Computed values

Crystal & Symmetry & Theory & ε(0) \\
\hline
orthorhombic Sr2YNi2AlO7 & Ima2 & r2SCAN+U and HSE06 & 13.9 \\